Calculated properties

PBEsol+DMFT predicts that Nb3NiO8 (niobium nickel oxide) in Cm, #8 has a largest screened d-shell local moment in the paramagnetic phase of 1.873 μB and a maximum instantaneous local moment of a d shell of 1.914 μB.

r²SCAN predicts that the V-Fe-Co compound V6Fe5Co in Immm, #71 has a volume dependence of the magnetic moment, ∂ln m/∂ln V of 2.81 and a bulk modulus under hydrostatic loading of 132 GPa.

r2SCAN+U gives the (111) surface of K6Co2O5 in P42/mnm (ending in K over K and 2 K, from the bulk band edges) a valence band maximum below the vacuum level of 2.00 eV.

HSE06 gives the Co-Fe-Ni compound Co2FeNi3 in P4/mmm, #123 a near-Fermi-level density of states (DOS, window half-width ≈ 0.2 eV) of 0.421 states/eV per atom, a near-EF spin polarization of -51.98 % and a largest single-site spin moment (m_max) of 3.143 μB.

r²SCAN gives Mg3Rh4Ge (magnesium rhodium germanide) in I4/mmm, #139 a formation enthalpy of -0.62 eV/atom.

r²SCAN gives Zr2TiNiPd3As4 in Pm a bulk modulus B0 of 137 GPa.

HSE06 gives the (1 1 0) face of Cr-Ru compound Cr8Ru in I4/mmm, #139 (18.1 Å thick film) (remark: doubtful: it includes the strain energy of another functional's geometry) a surface energy γ of 4.01 J/m^2.

r²SCAN gives SrNb2O6 (strontium metaniobate) in Pbam, #55 a highest LO frequency of the IR-active modes of 875 cm^-1.

r2SCAN+rVV10 shifted to the HSE06 gap predicts that Cs2LiSrBr5 (cesium lithium strontium bromide) in Cmc2_1, #36 has a n (E ∥ a, λ = 589 nm) of 1.72, a RI at 589 nm (along b) of 1.72 and a refractive index nc at 589 nm of 1.70.

r²SCAN gives the (0 0 1) face of CdAs2 (cadmium diarsenide) in P2_1/c, #14 (4.1 Å thick film) a mean nearest-neighbour distance of 2.421 Å, a z_max − z_min of the slab's atomic positions of 3.862 Å and a separation of the closest pair of atoms of 2.286 Å.

r²SCAN gives EuTiO3Cl in C2/m, #12 a pressure coefficient of the band gap dE_g/dP of 4.8 meV/GPa, a calculated change in band gap per unit volumetric strain of -0.43 eV, a calculated logarithmic volume derivative of the minimum direct bandgap of -0.43 eV, a volume dependence of the magnetic moment, ∂ln m/∂ln V of 0.11 and a bulk modulus under hydrostatic loading of 89.3 GPa.

r2SCAN+U predicts that La2Ni2O5 (lanthanum nickel oxide) in C2/c, #15 has a F_vib(50 K) of 56 meV atom⁻¹, a F_vib(100 K) of 54 meV atom⁻¹, a F_vib(200 K) of 42 meV atom⁻¹, a F_vib(298 K) of 22 meV atom⁻¹, a F_vib(600 K) of -77 meV atom⁻¹ and a F_vib(1000 K) of -265 meV atom⁻¹.